DFT results

compound, symmetry, theory, cell volume V (3 atoms) [Å³]
ZrPI, P3m1, r2SCAN+rVV10, 84.04